Simulation summary

DFT (r2SCAN) run on cubic CaPd3Ti4O12 [Im-3, cubic] finished: K0 = 232 GPa
r2SCAN+U run on GdCu2O4 [C2/c] finished: K0 = 170 GPa
DFT (r2SCAN) run on rhombohedral RhPt2Sn4 [R-3m, rhombohedral] finished: K0 = 126 GPa
PET-OMat-S (machine-learned potential) run on rhombohedral SrNiSb2O6 [R3, rhombohedral] finished: K0 = 61 GPa
DFT (r2SCAN) run on orthorhombic MgP2 [Pna2_1, orthorhombic] finished: K0 = 59 GPa
DFT (r2SCAN) run on monoclinic Ta5Mo [C2/m, monoclinic] finished: K0 = 212 GPa
r2SCAN+U run on triclinic Cu2Mn(PO4)2 [P-1, triclinic] finished: K0 = 94 GPa
DFT-PBEsol run on rhombohedral ordered Zn0.8Hg0.2S [R3m, rhombohedral] finished: K0 = 74 GPa